Simulation summary

Pd2Au3Ga2 [C2/m]; DFT (r2SCAN); Bader volume averaged over Pd sites: 16.6 Å^3; Bader volume averaged over Au sites: 18.4 Å^3; Bader volume averaged over Ga sites: 12.1 Å^3
KNOF2 [Pnma], (001) surface, ending in O over N, 2 F, K and O, from the bulk band edges; DFT (r2SCAN); surface EA: 3.28 eV